Task: estimate the DD-RSH-CAM result for a lanthanum-for-silicon substitution (La_Si) in 4H-SiC [P63mc, #186] (site 2a at 0 0 0).
Answer: (2+/1+) CTL above the VBM 0.44 eV, (2+/1+) CTL below the CBM 2.92 eV, (1+/0) CTL above the VBM 0.71 eV, (1+/0) CTL below the CBM 2.65 eV, (0/1-) CTL above the VBM 1.28 eV and (0/1-) CTL below the CBM 2.07 eV

When CaSiO3 (P-1) is measured, the longitudinal speed of sound is 7.48 km/s (wollastonite), the transverse speed of sound is 4.26 km/s (wollastonite) and the Debye temperature is 594 K (wollastonite, from elastic constants).
Task: estimate the DFT (r2SCAN) result for breyite (CaSiO3) [P-1, #2].
Answer: Pugh ratio (K/G) 1.92, longitudinal wave velocity 6.75 km s⁻¹, shear wave velocity 3.74 km s⁻¹, mean acoustic wave velocity 4.16 km s⁻¹, Debye temperature 534 K and minimum phonon thermal conductivity 1.5 W m-1 K-1

Task: estimate the DFT (r2SCAN) result for CrAl3 [I4/mmm, #139] (no spin).
Answer: volume per atom 13.9 Å^3/atom

Task: estimate the DFT (r2SCAN) result for a HgWO4(111) slab [C2/c, #15] (O termination above O and O).
Answer: outward relaxation of surface O atoms relative to the slab center 0.07 Å

Task: estimate the r2SCAN+D4 result for BiCu2SbSe2S2 [Pmn21, #31].
Answer: computed band gap Eg 0.80 eV

Q: What does r2SCAN shifted to the HSE06 gap give for ZnGaAlS4 [I-4]?
A: The refractive index at 589 nm (E ⊥ c) is 2.34 and the refractive index along the c axis at 589 nm is 2.35.

Q: What does DFT (PBEsol) give for Sr7CaP4 [R3m, #160]?
A: The volume per atom is 39.8 Å^3/atom.

Q: What does DFT (r2SCAN) give for full-Heusler Ni2NbGa?
A: The volume per atom is 13.1 Å^3/atom.

Q: What does r2SCAN+SOC give for electrons in RbSb4F13 [I4/m]?
A: The Seebeck coefficient at 900 K and a carrier concentration of 1e+18 cm⁻³ is -748 μV K⁻¹, the Seebeck coefficient at 900 K and a carrier concentration of 1e+19 cm⁻³ is -550 μV K⁻¹, the Seebeck coefficient at 900 K and a carrier concentration of 1e+20 cm⁻³ is -352 μV K⁻¹ and the Seebeck coefficient at 900 K and a carrier concentration of 1e+21 cm⁻³ is -159 μV K⁻¹.

Q: What does TM give for YCr2Si2 [I4/mmm, #139] (+2% biaxial strain in the (001) plane)?
A: The N(E) within ~0.2 eV of EF is 0.482 states/eV per atom, the maximum local spin moment is 2.405 Bohr magnetons, the E(ε) − E(0) is 8.895 meV/atom and the average in-plane normal stress (+ tensile, − compressive) is 4.246 GPa.

Q: What does r2SCAN+U give for CoMnAlO4 [P4122]?
A: The electron effective mass is 4.80 mₑ.

Task: estimate the r2SCAN+U result for Ba2GaUO6 [Fm-3m, #225].
Answer: asymmetry parameter η of the O EFG tensor 0.00, absolute value of the nuclear quadrupole coupling constant of oxygen 2.11 MHz and position of the highest-frequency peak in the oxygen NQR spectrum 0.632 MHz

Task: estimate the DFT (r2SCAN) result for Ta2NbW [P4/mmm, #123].
Answer: Drude plasma energy ħΩ_p 8.26 eV, root-mean-square Fermi velocity 6.59 ×10⁵ m/s, interconnect figure of merit ρλ 5.07 ×10⁻¹⁶ Ω m², smallest principal plasma frequency 8.16 eV, largest principal value of ωp 8.47 eV and resistivity × MFP along the best axis 4.84 ×10⁻¹⁶ Ω m²

Task: estimate the DFT (r2SCAN) result for Hf4AgN2 [Cmcm, #63].
Answer: real part ε1 of the complex permittivity for 633 nm light 1.6 and imaginary permittivity ε″ at 633 nm 17

Measurements on InAs (F-43m) find an electronic permittivity of 12.37 (300 K, infrared reflectance) and a refractive index of 3.42 (at 10000 nm, 300 K).
Task: estimate the hybrid DFT (HSE06) result for InAs.
Answer: ion-clamped dielectric constant 11.9, refractive index 3.46, Δn 0.000, reflectance R (hν < Eg) 0.304 and αel 10.5 Å³ per formula unit

Q: What does r2SCAN+rVV10 give for BaAgAuSb2 [I-4m2, #119]?
A: The asymmetry parameter η of the Ba EFG tensor is 0.00, the absolute value of the nuclear quadrupole coupling constant of barium is 2.32 MHz, the position of the highest-frequency peak in the barium NQR spectrum is 1.16 MHz, the Vzz at the Ag nucleus is -1.95 ×10²¹ V/m² and the asymmetry parameter η of the Ag EFG tensor is 0.00.